{"formula": "monoclinic ZrSrGeO₅", "sg": "C2/c", "case": "temperature: 300, mass of: Sr, mass: 22.0", "xc": "Boltzmann equation in r2SCAN, with Sr's mass set to 22", "directionally averaged κL at room temperature from the r2SCAN phonon BTE with one element's mass altered [W m⁻¹ K⁻¹]": 2.65, "lattice thermal conductivity along the most conductive direction at room temperature (BTE, r2SCAN, atomic mass of one element changed) [W m⁻¹ K⁻¹]": 3.36, "minimum over directions of the lattice thermal conductivity κl at room temperature from r2SCAN Boltzmann transport with mass substitution on one element [W m⁻¹ K⁻¹]": 2.09, "κ_lat anisotropy ratio (max/min) at room temperature from the r2SCAN phonon BTE with mass substitution on a single element": 1.61, "mean phonon thermal conductivity of the isotopically pure crystal at room temperature from the Boltzmann transport equation in r2SCAN, with the mass of one element altered [W m⁻¹ K⁻¹]": 2.65, "average frequency-normalised phonon broadening at room temperature from Boltzmann transport in r2SCAN with a modified mass for one element [%]": 4.53}
{"formula": "AlCr(BO3)2", "sg": "R-3", "case": "temperature: 300, grain: 20, mass of: B, mass: 27.0", "xc": "Boltzmann equation in r2SCAN, with B's mass set to 27", "remark": "without scattering by spins", "directionally averaged κL at room temperature from the r2SCAN phonon BTE with one element's mass altered [W m⁻¹ K⁻¹]": 39.35, "lattice thermal conductivity along the most conductive direction at room temperature (BTE, r2SCAN, atomic mass of one element changed) [W m⁻¹ K⁻¹]": 41.93, "minimum over directions of the lattice thermal conductivity κl at room temperature from r2SCAN Boltzmann transport with mass substitution on one element [W m⁻¹ K⁻¹]": 34.19, "κ_lat anisotropy ratio (max/min) at room temperature from the r2SCAN phonon BTE with mass substitution on a single element": 1.23, "mean phonon thermal conductivity of the isotopically pure crystal at room temperature from the Boltzmann transport equation in r2SCAN, with the mass of one element altered [W m⁻¹ K⁻¹]": 40.89, "lattice thermal conductivity along the a axis at room temperature from the Boltzmann transport equation in r2SCAN with the atomic mass of one element changed [W m⁻¹ K⁻¹]": 41.93}